Simulation summary

compound, space group, theory, remark, result
monoclinic VHfS4, C2/m, LAK, -, magnetic moment per formula unit 1.00 μB
MnNi2Zn, I4/mmm, DFT-HSE06, another spin order may be lower, net moment per formula unit 4.72 μB